crystal, symmetry, theory, result
CaPd6Ag5, Immm, r2SCAN meta-GGA, energy above hull (E_hull) 42 meV/atom; cohesive energy Ec 3.62 eV atom⁻¹; total density of states (TDOS) at EF 0.36 per eV per atom; bare linear specific-heat coefficient γb 10.2 mJ/(mol K²); density ρ 10.16 g/cm³
Ba6GeS2Cl3, C2/m, r²SCAN+rVV10, energy above hull (E_hull) 10 meV/atom; cohesive energy Ec 4.41 eV atom⁻¹; total density of states (TDOS) at EF 0.25 per eV per atom; bare linear specific-heat coefficient γb 7.1 mJ/(mol K²); density ρ 4.37 g/cm³
NiPt2Ag, R3m, r2SCAN meta-GGA, energy above hull (E_hull) 26 meV/atom; cohesive energy Ec 4.80 eV atom⁻¹; total density of states (TDOS) at EF 0.69 per eV per atom; bare linear specific-heat coefficient γb 6.52 mJ/(mol K²); density ρ 15.61 g/cm³; ΔHf (incl. SOC) -0.067 eV atom⁻¹
Cr2Rh5, C2/c, r2SCAN meta-GGA, energy above hull (E_hull) 46 meV/atom; cohesive energy Ec 4.99 eV atom⁻¹; total density of states (TDOS) at EF 1.08 per eV per atom; bare linear specific-heat coefficient γb 17.78 mJ/(mol K²); density ρ 10.83 g/cm³
Mg2Rh12B7, P-6, r2SCAN meta-GGA, energy above hull (E_hull) 76 meV/atom; cohesive energy Ec 5.70 eV atom⁻¹; total density of states (TDOS) at EF 0.38 per eV per atom; bare linear specific-heat coefficient γb 18.9 mJ/(mol K²); density ρ 9.11 g/cm³
TiPd2, Immm, r2SCAN meta-GGA, energy above hull (E_hull) 0.0 meV/atom; cohesive energy Ec 4.94 eV atom⁻¹; total density of states (TDOS) at EF 0.46 per eV per atom; bare linear specific-heat coefficient γb 3.24 mJ/(mol K²); density ρ 9.51 g/cm³
Zr2TiRu3, P4/mmm, r2SCAN meta-GGA, energy above hull (E_hull) 37 meV/atom; cohesive energy Ec 6.55 eV atom⁻¹; total density of states (TDOS) at EF 0.24 per eV per atom; bare linear specific-heat coefficient γb 3.42 mJ/(mol K²); density ρ 9.03 g/cm³
CaAgAl, Pnma, r2SCAN meta-GGA, energy above hull (E_hull) 2 meV/atom; cohesive energy Ec 3.19 eV atom⁻¹; total density of states (TDOS) at EF 0.32 per eV per atom; bare linear specific-heat coefficient γb 2.25 mJ/(mol K²); density ρ 4.38 g/cm³
La2MgIr3Ge4, P-4m2, r2SCAN meta-GGA, energy above hull (E_hull) 44 meV/atom; cohesive energy Ec 5.43 eV atom⁻¹; total density of states (TDOS) at EF 0.55 per eV per atom; bare linear specific-heat coefficient γb 13.0 mJ/(mol K²); density ρ 9.98 g/cm³; ΔHf (incl. SOC) -0.779 eV atom⁻¹
La3Cu2Ag, P-3m1, r2SCAN meta-GGA, energy above hull (E_hull) 48 meV/atom; cohesive energy Ec 3.89 eV atom⁻¹; total density of states (TDOS) at EF 0.75 per eV per atom; bare linear specific-heat coefficient γb 10.56 mJ/(mol K²); density ρ 7.07 g/cm³
LiYbCu2P2, P-3m1, r2SCAN meta-GGA, energy above hull (E_hull) 0.0 meV/atom; cohesive energy Ec 3.85 eV atom⁻¹; total density of states (TDOS) at EF 0.69 per eV per atom; bare linear specific-heat coefficient γb 9.66 mJ/(mol K²); density ρ 6.92 g/cm³; ΔHf (incl. SOC) -0.840 eV atom⁻¹
Y2ZnGa2, C2/m, r2SCAN meta-GGA, energy above hull (E_hull) 23 meV/atom; cohesive energy Ec 3.77 eV atom⁻¹; total density of states (TDOS) at EF 0.39 per eV per atom; bare linear specific-heat coefficient γb 4.60 mJ/(mol K²); density ρ 5.95 g/cm³